First-principles data

- amorphous Ga22Te53S25: r2SCAN+rVV10 (remark: a learned potential made the glass; the alloy has partly unmixed) cv (harmonic, 100 K) 0.191 J/(g K), cv (harmonic, 150 K) 0.225 J/(g K), cv (harmonic, 200 K) 0.243 J/(g K), cv (harmonic, 250 K) 0.253 J/(g K), cv (harmonic, 300 K) 0.259 J/(g K), cv (harmonic, 400 K) 0.265 J/(g K)
- amorphous Al36Ge30Zr19La15 oxide: r2SCAN+rVV10 (remark: a learned potential made the glass) cv (harmonic, 100 K) 0.193 J/(g K), cv (harmonic, 150 K) 0.299 J/(g K), cv (harmonic, 200 K) 0.383 J/(g K), cv (harmonic, 250 K) 0.449 J/(g K), cv (harmonic, 300 K) 0.500 J/(g K), cv (harmonic, 400 K) 0.567 J/(g K)
- glassy Sn0.56In0.2Si0.15Ga0.09Ox: r2SCAN+rVV10 (remark: a learned potential made the glass) cv (harmonic, 500 K) 0.481 J/(g K), cv (harmonic, 600 K) 0.499 J/(g K)
- glassy Ge–As–Te–Se (46 at.% Ge, 17 at.% As, 24 at.% Te and 13 at.% Se): r2SCAN+rVV10 (remark: a learned potential made the glass) cv (harmonic, 500 K) 0.282 J/(g K), cv (harmonic, 600 K) 0.283 J/(g K)
- glassy Si-Ca-O-N (cation ratio Si:Ca = 94:6, N/(N+O) = 0.8): r2SCAN+rVV10 (remark: a learned potential made the glass) cv (harmonic, 100 K) 0.176 J/(g K), cv (harmonic, 150 K) 0.326 J/(g K), cv (harmonic, 200 K) 0.464 J/(g K), cv (harmonic, 250 K) 0.586 J/(g K), cv (harmonic, 300 K) 0.689 J/(g K), cv (harmonic, 400 K) 0.844 J/(g K)
- glassy Si-B-O-N (cation ratio Si:B = 90:10, N/(N+O) = 0.2): r2SCAN+rVV10 (remark: a learned potential made the glass) cv (harmonic, 500 K) 0.985 J/(g K), cv (harmonic, 600 K) 1.06 J/(g K)
- melt-quenched amorphous Fe–Zr–B (78 at.% Fe, 7 at.% Zr and 15 at.% B): r2SCAN (remark: a learned potential made the glass) cv (harmonic, 500 K) 0.458 J/(g K), cv (harmonic, 600 K) 0.464 J/(g K)
- melt-quenched amorphous chromium-aluminum-carbon (50 at.% Cr, 25 at.% Al and 25 at.% C): r2SCAN (remark: a learned potential made the glass) cv (harmonic, 100 K) 0.229 J/(g K), cv (harmonic, 150 K) 0.361 J/(g K), cv (harmonic, 200 K) 0.451 J/(g K), cv (harmonic, 250 K) 0.513 J/(g K), cv (harmonic, 300 K) 0.556 J/(g K), cv (harmonic, 400 K) 0.608 J/(g K)
- glassy Ge–Si–Se (26 at.% Ge, 5 at.% Si and 69 at.% Se): r2SCAN+rVV10 (remark: a learned potential made the glass) cv (harmonic, 100 K) 0.216 J/(g K), cv (harmonic, 150 K) 0.263 J/(g K), cv (harmonic, 200 K) 0.288 J/(g K), cv (harmonic, 250 K) 0.303 J/(g K), cv (harmonic, 300 K) 0.311 J/(g K), cv (harmonic, 400 K) 0.320 J/(g K)
- amorphous Ge25As14Se55Te6: r2SCAN+rVV10 (remark: a learned potential made the glass) cv (harmonic, 100 K) 0.214 J/(g K), cv (harmonic, 150 K) 0.257 J/(g K), cv (harmonic, 200 K) 0.278 J/(g K), cv (harmonic, 250 K) 0.289 J/(g K), cv (harmonic, 300 K) 0.296 J/(g K), cv (harmonic, 400 K) 0.303 J/(g K)
- amorphous Zn74Mg15Ge11 oxide: r2SCAN+rVV10 (remark: a learned potential made the glass) cv (harmonic, 100 K) 0.240 J/(g K), cv (harmonic, 150 K) 0.346 J/(g K), cv (harmonic, 200 K) 0.427 J/(g K), cv (harmonic, 250 K) 0.486 J/(g K), cv (harmonic, 300 K) 0.529 J/(g K), cv (harmonic, 400 K) 0.582 J/(g K)
- glassy indium tin oxide (In0.95Sn0.05O1.525): r2SCAN+rVV10 (remark: a learned potential made the glass) cv (harmonic, 100 K) 0.165 J/(g K), cv (harmonic, 150 K) 0.238 J/(g K), cv (harmonic, 200 K) 0.293 J/(g K), cv (harmonic, 250 K) 0.332 J/(g K), cv (harmonic, 300 K) 0.360 J/(g K), cv (harmonic, 400 K) 0.394 J/(g K)